crystal & symmetry & case & method & remark & electron work function [eV] \\
\hline
B2 YZn & Pm-3m & (100) surface, ending in Y over Zn & r²SCAN & - & 3.10 \\
La$_2$AsSe & P4/mmm, tetragonal & (110) face, 9.1 Å thick film & GGA-PBEsol & doubtful & 2.93 \\
Ni$_3$Pt$_5$ & P4/mmm, tetragonal & (001) face, Pt-terminated, with Ni, Pt, Pt, Ni, Pt and Ni beneath & r²SCAN & - & 5.50 \\
SmCuP2 & I4/mmm & (101) surface, ending in P over Cu & r²SCAN & - & 4.03 \\
Li2AuBi & Pnma & (100) surface & r2SCAN+D4 & - & 3.53 \\
TiGeSi & Cmcm, orthorhombic & (131) face & r²SCAN & - & 4.50 \\
PdZn$_5$ & Amm2, orthorhombic & (110) face, 5.8 Å thick film & rev-vdW-DF2 & - & 4.38 \\
Zr$_6$InSn & P$\bar{6}$m2, hexagonal & (10$\bar{1}$1) face, ZrIn-terminated, with ZrSn beneath & r²SCAN & - & 3.82 \\